First-principles data

## Ag3Sb2F18 [#14]
r2SCAN+rVV10 results
average electron effective mass: 16.00 m_0

## uranium nitride chloride (UNCl) [#129], under uniaxial strain of +1% in the [001] direction
LDA+U results
net magnetization: 0.67 μB/atom